Computed values

At the GGA-PBEsol level, LaMnSi (#129) shows a unit cell volume (Z = 2) of 118.8 Å³ and a volume per atom of 19.81 Å³.
According to GGA-PBE, LaAgSn (#186) has a unit cell volume (6 atoms) of 161.8 Å³.
At the AM05 level, Ru$_{2}$Cu$_{2}$Zn$_{3}$Cd (#69) shows a unit cell volume (32 atoms) of 428.1 Å³ and a volume per atom of 13.38 Å³.
At the GGA-PBEsol level, Cu$_{2}$PbSe$_{2}$Te (#44) shows a unit cell volume of 303.0 Å³ and a number of formula units Z of 2.
At the PET-OMAD-S (machine-learned potential) level, HfZrGa$_{2}$ (#38) shows a unit cell volume of 147.7 Å³, a number of atoms in the cell of 8 and a volume per atom of 18.46 Å³.
At the r2SCANh level, α-BeCl2 (Ibam) shows a unit cell volume of 284.5 Å³ and a number of formula units Z of 4.
At the r²SCAN level, HfMoCr (Imma) shows a unit cell volume of 200.2 Å³ and a number of formula units Z of 4.
At the PET-OMAD-S+D3(BJ) (machine-learned potential) level, Sb$_{2}$Te$_{3}$ (#62) shows a unit cell volume (20 atoms) of 586.9 Å³ and a volume per atom of 29.34 Å³.
At the DFT-LDA level, Li2NiH4 (I4/mmm) shows a unit cell volume of 107.8 Å³ and a number of atoms in the cell of 14.
According to r2SCAN+U, LiNi2H3P4O14 (Cc) has a unit cell volume of 1037 Å³ and a number of formula units Z of 4.
According to BEEF-vdW, Au2CdHfSe2Te2 (Fmm2) has a unit cell volume (Z = 4) of 1011 Å³.
According to rev-vdW-DF2, MgGeTi2O6 (R3) has a unit cell volume (hexagonal axes) of 331.8 Å³ and a number of formula units Z of 3.
According to r2SCAN+rVV10, Ti4NiAg (P4/mmm) has a unit cell volume of 93.81 Å³, a number of formula units Z of 1 and a volume per atom of 15.63 Å³.
According to MEAM (force field), Pt$_{3}$Cu (#166) has a unit cell volume (hexagonal axes, 12 atoms) of 173.2 Å³ and a volume per atom of 14.44 Å³.
According to r²SCAN, RbPrTe4 (P4/nbm) has a unit cell volume of 452.6 Å³ and a number of formula units Z of 2.
According to MACE-MPA-0 (machine-learned potential), TiNb$_{2}$AlC$_{3}$ (#160) has a unit cell volume (hexagonal axes, Z = 3) of 248.4 Å³.
At the DFT-LDA level, RbH (#194) shows a unit cell volume of 93.72 Å³ and a number of formula units Z of 2.
According to rev-vdW-DF2, ZnGeSe$_{2}$ (#156) has a unit cell volume (4 atoms) of 93.93 Å³.
At the WC level, NaSbSe$_{2}$ (#160) shows a unit cell volume (hexagonal axes, 12 atoms) of 309.7 Å³.
According to r²SCAN, BaNi2Sb4 (I4/mmm) has a unit cell volume of 387.8 Å³ and a number of formula units Z of 2.
At the revPBE+D3 level, cubic spinel Ge$_{3}$N$_{4}$ shows a unit cell volume of 559.4 Å³, a number of formula units Z of 8 and a volume per atom of 9.990 Å³.
According to r²SCAN, Ba$_{3}$Tm$_{2}$UO$_{9}$ (#15) has a unit cell volume of 959.4 Å³ and a number of atoms in the cell of 60.
According to DFT-LDA, Ca2Bi2O7 (C2/m) has a unit cell volume (22 atoms) of 372.8 Å³.
According to GGA-PBEsol, Ru$_{5}$Ni (#187) has a unit cell volume (Z = 1) of 77.60 Å³.
According to r²SCAN, Y$_{2}$ScInS$_{6}$ (#146) has a unit cell volume (hexagonal axes) of 704.7 Å³ and a number of formula units Z of 3.
At the PET-MAD-S 1.6+D3(BJ) (machine-learned potential) level, W$_{3}$MoS$_{3}$Se$_{5}$ (#156) shows a unit cell volume of 235.0 Å³ and a number of atoms in the cell of 12.
According to r2SCAN+rVV10, Zr$_{2}$GeTiO$_{8}$ (#82) has a unit cell volume of 253.0 Å³, a number of formula units Z of 2 and a volume per atom of 10.54 Å³.
At the rVV10 level, SbPO$_{2}$F$_{6}$ (#2) shows a unit cell volume (Z = 2) of 284.7 Å³ and a volume per atom of 14.24 Å³.
According to r2SCAN+rVV10, SbH$_{4}$PO$_{4}$F$_{6}$ (#15) has a unit cell volume (Z = 4) of 706.6 Å³.
According to PET-OMat-S (machine-learned potential), Ti$_{2}$BN (#63) has a unit cell volume of 163.0 Å³ and a number of atoms in the cell of 16.
According to r2SCAN+rVV10, LuYCl$_{6}$ (#174) has a unit cell volume of 186.3 Å³ and a number of atoms in the cell of 8.
According to HISS+SOC, Ge$_{3}$Al$_{5}$ (#65) (remark: doubtful: it relaxed to a cell whose proportions differ from the given one's by over 8%) has a unit cell volume (Z = 2) of 270.8 Å³ and a volume per atom of 16.93 Å³.